Calculated properties

r2SCAN+U predicts that ZnWO₃ [Fddd, No. 70] has a bulk modulus K of 178 GPa. GGA-PBEsol gives In₃SnPb₂Sb₃ [R3, No. 146] a bulk modulus K of 41 GPa. PET-OMAD-S (machine-learned potential) predicts that LaInSiSn [Pmmm, No. 47] has a bulk modulus K of 70 GPa. r2SCAN+rVV10 gives ordered TlIn₀.₇₅Al₀.₂₅S₂ [Cc, No. 9] a bulk modulus K of 35 GPa.